First-principles data

Task: estimate the r2SCAN+rVV10 result for the Na-Li-Sn compound NaLiSn (P6₃/mmc, #194).
Answer: magnetic moment 0.00 μB per formula unit

Task: estimate the OFR2 result for CoNi3 (R-3m).
Answer: magnetic moment 3.56 μB per formula unit